At the r2SCAN level, In$_5$Al$_2$Sb$_7$ in Imm2, No. 44 shows a lattice constant a of 4.557 Å, a lattice constant b of 31.88 Å and a lattice constant c of 6.440 Å.
According to HSE06, CaY$_{15}$O$_{24}$ in C2, No. 5 has a sizes of the largest moments within atomic spheres (O) of 0.14 μB.
According to r2SCAN+rVV10, MgSn3Te4 in P4/mmm has a mean Bader basin volume (Mg) of 7.7 Å³, a mean Bader basin volume (Sn) of 25.2 Å³ and a mean Bader basin volume (Te) of 40.2 Å³.
According to r2SCAN, Th in Fm-3m has a unscreened plasma energy of free electrons of 7.31 eV, a lowest plasmon of 12.24 eV, a plasmonic quality −ε1/ε2 at 633 nm of 0.55, a sunlight absorbed by an opaque piece of 22 %, a daylight through a 10 nm film of 9 % and a mean interband ε2 from 800 to 2500 nm of 62.
At the r2SCAN level, Hf4ZnPN2 in P-6m2 shows a reflectance (450 nm) of 50 %, a reflectance (550 nm) of 53 %, a reflectance (633 nm) of 54 % and a reflectance (650 nm) of 54 %.
At the r2SCAN level, Ti2FeRh in P4/mmm shows a states at the Fermi level of 0.58 per eV per atom.
At the r2SCAN level, Ca$_5$Au$_2$Ga in I4/mcm, No. 140 shows an interband ε2 (3 eV) of 2.7 and an interband ε2 (5 eV) of 4.5.
At the LDA level, Hg$_3$S$_2$Se in P6$_3$mc, No. 186 (remark: doubtful: it includes the strain energy of another functional's geometry) shows an energy of formation of -0.24 eV/atom.
At the r2SCAN with HSE06 band edges level, scandium-site magnesium (MgSc) in MgAgAs-type ScAuSn (in the growth that favours it most) shows a formation energy with Fermi level in mid gap of 0.07 eV.
According to r2SCAN+rVV10, F-43m BP(110) on P21/c Bi2O3(11-1) has a work of separation of 0.89 J/m², a shortest distance across of 1.42 Å and an interface dipole of 1.70 eV.
At the r2SCAN level, Sr4Zr3TiO12 in P-1 shows an elastic constant (C45) of 0.1 GPa, an elastic constant (C46) of 1.0 GPa and an elastic constant (C56) of 1.6 GPa.
At the r2SCAN+rVV10 level, InTe$_3$ in Cmcm, No. 63 shows a nearest neighbours (In–Te) of 2.92 Å and a nearest neighbours (Te–Te) of 3.10 Å.
At the r2SCAN level, Sr$_2$CrPt$_4$Ga$_3$ in P$\bar{4}$m2, No. 115 shows a nearest neighbours (Pt–Ga) of 2.53 Å, a nearest neighbours (Cr–Pt) of 2.60 Å and a nearest neighbours (Sr–Pt) of 3.24 Å.
According to r2SCAN shifted to the HSE06 gap, GdCu2O4 in I41/a has a computed onset above band gap of 0.05 eV, an onset of direct absorption at 10 per μm of 1.94 eV, a direct absorption at 589 nm of 15 per μm and an efficiency of an ideal solar cell 0.5 μm thick by direct absorption of 21.4 %.
At the MACE-MPA-0 (machine-learned potential) level, InAl$_6$Sb$_3$As$_4$ in C2/m, No. 12 (at 4 GPa) shows a volume of 20.2 Å³/atom.
According to SCAN, zirconium-site hafnium (HfZr) (site 2 of 2) in Zr$_4$GaC$_2$P in P$\bar{6}$m2, No. 187 (6.25% Hf) has a density of states within about 0.4 eV of the Fermi level of 0.360 states/eV per atom.
At the r2SCAN level, BaAgIn$_4$ in Cmcm, No. 63 shows an absorption of a small sphere in water (400 to 700 nm) of 15 μm²/μm³ and an absorption of a small sphere in water (700 to 1350 nm) of 3.1 μm²/μm³.
At the the study of a defect in HSE06 (with r2SCAN+rVV10's lattice and size correction) level, aluminum-site zinc (ZnAl) in ordered CuGa$_{0.5}$Al$_{0.5}$Te$_2$ in I$\bar{4}$, No. 82 shows a defect's acceptor level by HSE06, above the valence-band top of 0.19 eV and a defect's deepest level by HSE06, from the nearer band edge of 0.19 eV.
At the r2SCAN level, GaNbO$_4$ in Pnc2, No. 30 shows an energy of formation of -2.54 eV/atom.
According to r2SCAN, Al$_4$B$_6$O$_{15}$ in R3, No. 146 (remark: signs depend on the cell's orientation) has a Pockels coefficient (r33) of -0.95 pm/V, a Pockels coefficient (r13) of 0.79 pm/V, a Pockels coefficient (r51) of 0.69 pm/V, a Pockels coefficient (r11) of 0.51 pm/V, a Pockels coefficient (r22) of -0.12 pm/V and a Pockels coefficient (r41) of 0.04 pm/V.
According to r2SCAN, Nb$_2$Ru$_3$Ga in P4/mmm, No. 123 has a computed band gap of 0.00 eV.
According to HSE06+D3, α-VO(SO4) in P4/n has a share of the heat-carrying phonons' scattering that is by four-phonon collisions at 300 K by the Boltzmann equation in HSE06 of 20.3 %, a free path beyond which half of the heat is carried at 300 K by the Boltzmann equation in HSE06 of 21.4 nm and a share of the lattice thermal conductivity in HSE06 at 300 K that is left in grains of 50 nm of 64.6 %.
According to r2SCAN+rVV10 with HSE06 band edges, indium-site cerium (CeIn) in ordered In$_{0.875}$Al$_{0.125}$As in F$\bar{4}$3m, No. 216 (site 4a at 0 0 0, in the growth that favours it most) has a formation energy with Fermi level in mid gap of 2.17 eV.
According to r2SCAN, Y$_2$RhIrSi$_2$ in Pmc2$_1$, No. 26 has a shear modulus of 73.6 GPa, a Young's modulus of 188 GPa, a Poisson ratio of 0.28, a density of 8.16 g/cm³, a hydrostatic bulk modulus of 140 GPa and a universal anisotropy index of 0.68.
According to r2SCAN, Ni$_4$PtCu in Cmmm, No. 65 has a volume of 11.6 Å³/atom.
According to r2SCAN+rVV10, the Ti$_3$Nb$_2$(001) surface in I4/mmm, No. 139 has a work function of 3.44 eV.
According to r2SCAN+rVV10, C$_{18}$H$_{12}$N$_2$O in Pc, No. 7 has a mean Bader basin volume (C) of 10.3 Å³, a mean Bader basin volume (H) of 6.3 Å³, a mean Bader basin volume (O) of 17.3 Å³ and a mean Bader basin volume (N) of 13.6 Å³.
According to r2SCAN+U, FeSc$_2$PuO$_8$ in Cmmm, No. 65 has a mean Bader charge (Fe) of 1.97 e, a mean Bader charge (Sc) of 2.12 e, a mean Bader charge (Pu) of 2.80 e and a mean Bader charge (O) of -1.13 e.
According to r2SCAN+rVV10, SrAg$_2$SnSeS$_3$ in P1, No. 1 has an elastic constant (C45) of -0.2 GPa, an elastic constant (C46) of 3.0 GPa and an elastic constant (C56) of -4.9 GPa.
At the r2SCAN+rVV10 level, cubic ScAl$_3$(110)/full-Heusler Co$_2$FeAl(110) shows a work of separation of 3.77 J/m², a shortest distance across of 2.36 Å and a contact potential of -0.75 eV.
According to PBEsol+U, Ag$_2$PbMnCl$_6$ in R$\bar{3}$, No. 148 has a largest spin moment on one atom of 4.474 μB.
According to r2SCAN, CaPt$_8$P$_2$ in C2/m, No. 12 has a field gradient Vzz (Ca) of -1.74 ×10²¹ V/m², a field gradient's asymmetry (Ca) of 0.72, a quadrupole coupling size (Ca) of 1.71 MHz, a highest NQR line (Ca) of 0.347 MHz, a field gradient Vzz (P) of -2.96 ×10²¹ V/m² and a field gradient's asymmetry (P) of 0.84.